Task: estimate the r2SCAN with HSE06 band edges result for substitutional N on the O site (N_{O}) in CaZn3O4 (space group Cm, #8) (site at 0.31 0 0.29, multiplicity 2, Wyckoff letter a) (remark: further charges may be stable).
Answer: photoluminescence linewidth at 300 K for recombination of a valence-band hole with the defect in charge state -1 0.43 eV

Q: What does r2SCAN+rVV10 with HSE06 band edges give for I-42d SiO2(100) on Imma Zn2SnO4(010) [spinel (110)]?
A: The valence band step from Zn2SnO4 to SiO2 is -1.06 eV and the conduction band step from Zn2SnO4 to SiO2 is 3.95 eV.

Task: estimate the r²SCAN result for rutile zinc fluoride (space group P4_2/mnm, #136) (temp. 300 K).
Answer: κ_L 7.8 W/mK, κ_lat without phonon-isotope scattering 7.8 W/mK, phonon thermal conductivity for a grain size of 100 nm 6.2 W/mK, lattice component of thermal diffusivity 2.5 mm²/s, isochoric heat capacity per unit volume 3.11 MJ/(m³ K) and heat-capacity-weighted anharmonic linewidth-to-frequency ratio in percent 3.3

Task: estimate the r2SCAN, against HSE06's band edges result for Li at an interstitial site (Li_{i}) in monoclinic barium orthotitanate.
Answer: donor depth below E_c 1.23 eV and min(E_T − E_V, E_C − E_T) for the deepest defect level 1.23 eV

Task: estimate the r²SCAN result for Cu2BeSiS4 (space group I-42m).
Answer: ab-plane hole mass 0.99 m_0 and hole effective mass along the c axis 0.76 m_0

Task: estimate the r2SCAN+rVV10 result for hexagonal Ru(0001) on a rhombohedral ZnPdF6(01-12) substrate.
Answer: minimum interfacial distance 1.99 Å and interfacial dipole -2.58 eV

Task: estimate the r2SCAN+rVV10 result for Na2Y2ZrSe6 (space group C2/m, #12).
Answer: electron density-of-states effective mass 1.5 m_0, electron effective density of states (Nc) at 300 K 4.8e+19 per cm³, ΔE to next CB 0.23 eV, hole mass 0.65 m_0, valence band DOS mass 1.2 m_0 and effective DOS N_v (T = 300 K) 3.5e+19 per cm³

Q: What does r2SCAN+D3(BJ) give for CaAl2O4 (monocalcium aluminate) (space group Fd-3m, #227)?
A: The lowest zone-center optical phonon frequency (negative if imaginary) is 235.2 cm-1, the average high-frequency dielectric constant is 3.140, the long-wavelength refractive index n_∞ averaged over polarisation directions is 1.772 and the optical anisotropy Δn (n_e − n_o) is 0.000.
As measured, CaAl2O4 (P21/c) has a refractive index of 1.643 (at 589 nm, single value) and a size of the birefringence of 0.02 (single crystal, at 589 nm).